Computed values

DFT-r2SCAN gives a Ta/ZnSe(110) stack an interfacial energy per unit area (γ_int) of 0.14 J m-2.
DFT-r2SCAN predicts that O₂SSc₂ in P6₃/mmc, hexagonal has an electron density-of-states effective mass of 1.3 m0, a CB effective density of states at 300 K of 3.8e+19 cm⁻³, an energy separation to the next conduction band of 0.23 eV, a valence-band hole effective mass of 1.0 m0, a hole DOS effective mass of 2.4 m0 and a VB effective density of states at 300 K of 9.2e+19 cm⁻³.
DFT-PBEsol predicts that CdSSe₂TeZn₃ in P1, triclinic (-0.8% uniaxial strain along [001]) has a calculated direct gap E_g,dir of 0.965 eV.
r²SCAN+U predicts that Ag₄Co₂MnNiO₈ in P2/m, monoclinic has a V/N of 11.3 A^3/atom.
DFT-HSE06 gives Br₄KOOs in C2/m, monoclinic a calculated band-gap energy of 0.34 eV.
DFT-PBEsol gives intermetallic Au₄AgSn₃ in Pmm2, orthorhombic (+1% uniaxial strain along [001]) a V/N of 21.7 A^3/atom.
r²SCAN+rVV10 predicts that chalcopyrite GeSb₂Zn (at 600 K) has a median free path of the heat carriers of 110 nm, a median v_g of heat-carrying phonons of 2.2 km s⁻¹ and a median τ_ph (heat carriers) of 50 ps.
MACE-MPA-0 (machine-learned potential) predicts that cesium rubidium iridium oxide (Cs₂RbIrO₆) in Fm3̄m, cubic has a G_VRH of 8.02 GPa, a Young's modulus (Voigt–Reuss–Hill average) of 21.80 GPa, an elastic stiffness constant C11 of 50.77 GPa, an elastic stiffness constant C12 of 13.55 GPa, an elastic stiffness constant C44 of 4.19 GPa and a ν_H of 0.360.